DFT results

Within r2SCAN+rVV10 fit to orders, Monte Carlo, monoclinic potassium chromium selenide K2CrSe3 (space group #15) is found to have a Curie temperature by the fit to orders of 60 K.